r²SCAN predicts that HfO(SO4) in Pnma has a spin-orbit-corrected cohesive energy E<sub>coh</sub> of 5.73 eV atom⁻¹. r²SCAN predicts that Na<sub>3</sub>Rh<sub>2</sub>VS<sub>6</sub> in C2/m, #12 has an energy above the convex hull of 21 meV/atom, a cohesion energy of 4.09 eV atom⁻¹ and a calculated density of 4.02 g/cc. HSE06+SOC predicts that holes in α-bismuth triborate in C2, #5 has a max. power factor/τ (T = 300 K) of 8.9 ×10¹⁰ W/(m K² s), a max. power factor/τ (T = 600 K) of 18 ×10¹⁰ W/(m K² s) and a max. power factor/τ (T = 900 K) of 27 ×10¹⁰ W/(m K² s). optB86b-vdW predicts that Ca<sub>3</sub>SnSe<sub>4</sub> in P4/mmm, #123 has a V/N of 26.2 Å^3/atom.